Computed values

crystal & theory & result \\
\hline
vertical PtSe$_2$/Mo$_{0.25}$W$_{0.75}$S$_2$ heterostructure of monolayers & r²SCAN+rVV10 with HSE06 band edges & conduction band offset of PtSe$_2$ with respect to Mo$_{0.25}$W$_{0.75}$S$_2$ -0.227 eV \\
vertical SnS$_2$/PtTeS heterostructure of monolayers & r²SCAN+rVV10 with HSE06 band edges & conduction band offset of SnS$_2$ with respect to PtTeS 0.304 eV \\
vertical antimonene/In2Se3-tet heterostructure of monolayers & r²SCAN+rVV10 with HSE06 band edges & conduction band offset of antimonene with respect to In$_2$Se$_3$-tet 0.514 eV \\
vertical LaOCl/ZrS$_3$ heterostructure of monolayers & r²SCAN+rVV10 with HSE06 band edges & conduction band offset of LaOCl with respect to ZrS$_3$ 2.46 eV \\